Computed values

| formula | symmetry | functional | result |
|---|---|---|---|
| hexagonal CrH | - | GGA-PBE | unit cell volume (Z = 2) 26.88 Å³ |
| ordered TiSi0.875Ge0.125 | P2/m | GGA-PBE | unit cell volume (16 atoms) 237.0 Å³; volume per atom 14.81 Å³ |
| Ga5P2Sb3 | Imm2 | LDA | unit cell volume 490.4 Å³; number of atoms in the cell 20 |
| PtH | Fm-3m | revPBE | unit cell volume (8 atoms) 74.77 Å³ |